{"compound": "potassium sodium samarium chloride K2NaSmCl6", "space_group": "P2_1/c, no. 14", "method": "r2SCAN+rVV10", "remark": "4f levels left out", "hull distance [meV atom⁻¹]": 33, "density [g cm⁻³]": 2.75}
{"compound": "C8H14N18", "space_group": "P21/c", "method": "r2SCAN+rVV10", "hull distance [meV atom⁻¹]": 374, "cohesive energy per atom [eV atom⁻¹]": 4.35, "density [g cm⁻³]": 1.62}
{"compound": "SrYAuTe3", "space_group": "Pnma", "method": "r2SCAN+rVV10", "hull distance [meV atom⁻¹]": 8, "cohesive energy per atom [eV atom⁻¹]": 4.32, "density [g cm⁻³]": 6.84, "energy of formation including the spin-orbit interaction [eV atom⁻¹]": -1.378}
{"compound": "zinc gallium vanadium oxide ZnGa2VO6", "space_group": "C2/c, no. 15", "method": "r2SCAN+U", "hull distance [meV atom⁻¹]": 88, "density [g cm⁻³]": 5.12}
{"compound": "Bi2MgMnS4Cl2", "space_group": "C2/m", "method": "DFT-r2SCAN", "hull distance [meV atom⁻¹]": 4, "cohesive energy per atom [eV atom⁻¹]": 3.47, "density [g cm⁻³]": 5.06, "energy of formation including the spin-orbit interaction [eV atom⁻¹]": -1.022}
{"compound": "NaAl(CN2)2", "space_group": "Pbcn, no. 60", "method": "DFT-r2SCAN", "hull distance [meV atom⁻¹]": 0.0, "cohesive energy per atom [eV atom⁻¹]": 5.50, "density [g cm⁻³]": 2.48}
{"compound": "cesium sodium iridium oxide Cs3NaIrO4", "space_group": "C2/c, no. 15", "method": "DFT-r2SCAN", "hull distance [meV atom⁻¹]": 0.0, "cohesive energy per atom [eV atom⁻¹]": 3.78, "density [g cm⁻³]": 5.50, "energy of formation including the spin-orbit interaction [eV atom⁻¹]": -1.386}
{"compound": "CeNi(PO4)2", "space_group": "P-3m1, no. 164", "method": "r2SCAN+U", "hull distance [meV atom⁻¹]": 50, "density [g cm⁻³]": 4.40}
{"compound": "Tl2ZnSiTe4", "space_group": "I-42m, no. 121", "method": "r2SCAN+rVV10", "hull distance [meV atom⁻¹]": 0.0, "cohesive energy per atom [eV atom⁻¹]": 3.00, "density [g cm⁻³]": 6.95, "energy of formation including the spin-orbit interaction [eV atom⁻¹]": -0.304}
{"compound": "barium zinc uranium telluride Ba2ZnUTe5", "space_group": "Cmc2_1, no. 36", "method": "r2SCAN+rVV10", "hull distance [meV atom⁻¹]": 4, "cohesive energy per atom [eV atom⁻¹]": 4.14, "density [g cm⁻³]": 6.37, "energy of formation including the spin-orbit interaction [eV atom⁻¹]": -1.397}
{"compound": "thallium silver tantalum sulfide Tl2AgTaS4", "space_group": "P2_1/c, no. 14", "method": "r2SCAN+rVV10", "hull distance [meV atom⁻¹]": 0.0, "cohesive energy per atom [eV atom⁻¹]": 4.29, "density [g cm⁻³]": 6.61, "energy of formation including the spin-orbit interaction [eV atom⁻¹]": -0.681}
{"compound": "beryllia", "space_group": "Pm-3n, no. 223", "lab value": "BeO (hexagonal, P63mc): cohesive energy 6.0403 eV per atom (0 K), density 3008 kg/m³, or 3.008 g/cm³", "method": "DFT-r2SCAN", "hull distance [meV atom⁻¹]": 114, "cohesive energy per atom [eV atom⁻¹]": 6.18, "density [g cm⁻³]": 2.49}
{"compound": "potassium manganese uranium selenide K3Mn2USe6", "space_group": "C2/m, no. 12", "method": "r2SCAN+rVV10", "hull distance [meV atom⁻¹]": 18, "cohesive energy per atom [eV atom⁻¹]": 3.97, "density [g cm⁻³]": 4.95, "energy of formation including the spin-orbit interaction [eV atom⁻¹]": -1.320}
{"compound": "indium thorium iodide In3ThI7", "space_group": "Cm, no. 8", "method": "r2SCAN+rVV10", "hull distance [meV atom⁻¹]": 55, "cohesive energy per atom [eV atom⁻¹]": 3.09, "density [g cm⁻³]": 5.20, "energy of formation including the spin-orbit interaction [eV atom⁻¹]": -0.850}
{"compound": "K3ErBi2S6", "space_group": "C2/m", "method": "r2SCAN+rVV10", "remark": "4f levels left out", "hull distance [meV atom⁻¹]": 0.0, "density [g cm⁻³]": 4.73, "energy of formation including the spin-orbit interaction [eV atom⁻¹]": -1.321}
{"compound": "AgCuPO4", "space_group": "P21/c", "method": "DFT-r2SCAN", "hull distance [meV atom⁻¹]": 3, "cohesive energy per atom [eV atom⁻¹]": 4.57, "density [g cm⁻³]": 5.40}
{"compound": "francium sodium europium bromide Fr2NaEuBr6", "space_group": "Fm-3m, no. 225", "method": "r2SCAN+rVV10", "hull distance [meV atom⁻¹]": 0.0, "density [g cm⁻³]": 5.00, "energy of formation including the spin-orbit interaction [eV atom⁻¹]": -1.951}
{"compound": "cesium lead niobium bromide Cs2PbNb6Br18", "space_group": "R-3, no. 148", "method": "r2SCAN+rVV10", "hull distance [meV atom⁻¹]": 0.0, "cohesive energy per atom [eV atom⁻¹]": 3.92, "density [g cm⁻³]": 5.28, "energy of formation including the spin-orbit interaction [eV atom⁻¹]": -1.247}
{"compound": "potassium bismuth tantalum oxide K3BiTa2O9", "space_group": "P-3m1, no. 164", "method": "DFT-r2SCAN", "hull distance [meV atom⁻¹]": 22, "cohesive energy per atom [eV atom⁻¹]": 5.45, "density [g cm⁻³]": 6.97, "energy of formation including the spin-orbit interaction [eV atom⁻¹]": -2.325}
{"compound": "cesium tin oxide Cs2Sn2O3", "space_group": "Pnma, no. 62", "lab value": "density 4.84 g/cm³ (orthorhombic)", "method": "r2SCAN+rVV10", "hull distance [meV atom⁻¹]": 0.0, "cohesive energy per atom [eV atom⁻¹]": 4.06, "density [g cm⁻³]": 4.99, "energy of formation including the spin-orbit interaction [eV atom⁻¹]": -1.626}
{"compound": "BaSrPH", "space_group": "Amm2, no. 38", "method": "r2SCAN+rVV10", "hull distance [meV atom⁻¹]": 72, "cohesive energy per atom [eV atom⁻¹]": 3.51, "density [g cm⁻³]": 3.92}
{"compound": "potassium thallium copper bromide KTlCuBr4", "space_group": "P-1, no. 2", "method": "r2SCAN+U+rVV10", "hull distance [meV atom⁻¹]": 35, "density [g cm⁻³]": 4.86, "energy of formation including the spin-orbit interaction [eV atom⁻¹]": -0.974}
{"compound": "Ge2OBr2", "space_group": "C2/m, no. 12", "method": "r2SCAN+rVV10", "hull distance [meV atom⁻¹]": 112, "cohesive energy per atom [eV atom⁻¹]": 3.58, "density [g cm⁻³]": 3.88}
{"compound": "mercury protactinium chloride HgPaCl4", "space_group": "Imma, no. 74", "method": "r2SCAN+rVV10", "hull distance [meV atom⁻¹]": 161, "cohesive energy per atom [eV atom⁻¹]": 3.89, "density [g cm⁻³]": 4.71, "energy of formation including the spin-orbit interaction [eV atom⁻¹]": -1.734}
{"compound": "rubidium thallium plutonium chloride RbTl2PuCl6", "space_group": "P2_1/c, no. 14", "method": "r2SCAN+U", "hull distance [meV atom⁻¹]": 27, "density [g cm⁻³]": 4.65}
{"compound": "Mn3OF5", "space_group": "C2/m, no. 12", "method": "r2SCAN+U", "hull distance [meV atom⁻¹]": 21, "density [g cm⁻³]": 4.08}
{"compound": "BeSiAsP", "space_group": "I2_12_12_1, no. 24", "method": "DFT-r2SCAN", "hull distance [meV atom⁻¹]": 8, "cohesive energy per atom [eV atom⁻¹]": 4.05, "density [g cm⁻³]": 3.34}
{"compound": "defect pyrochlore CsFe2F6", "space_group": "Pnma, no. 62", "method": "r2SCAN+U", "hull distance [meV atom⁻¹]": 0.0, "density [g cm⁻³]": 4.24}
{"compound": "H-type lanthanum disilicate", "space_group": "P-1, no. 2", "lab value": "La2Si2O7 (monoclinic, P21/c): density 4.85 g/cm³", "method": "DFT-r2SCAN", "hull distance [meV atom⁻¹]": 17, "cohesive energy per atom [eV atom⁻¹]": 6.84, "density [g cm⁻³]": 4.97}
{"compound": "NaHSO4·H2O", "space_group": "Cc", "lab value": "density 2.103 g/cm³ (matteuccite)", "method": "DFT-r2SCAN", "hull distance [meV atom⁻¹]": 0.0, "cohesive energy per atom [eV atom⁻¹]": 3.97, "density [g cm⁻³]": 2.15}
{"compound": "La4SiO2", "space_group": "Cmcm", "method": "DFT-r2SCAN", "hull distance [meV atom⁻¹]": 59, "cohesive energy per atom [eV atom⁻¹]": 5.68, "density [g cm⁻³]": 6.43}
{"compound": "Cs2UTe4", "space_group": "I4/mmm", "method": "r2SCAN+rVV10", "hull distance [meV atom⁻¹]": 120, "cohesive energy per atom [eV atom⁻¹]": 3.48, "density [g cm⁻³]": 5.18, "energy of formation including the spin-orbit interaction [eV atom⁻¹]": -1.000}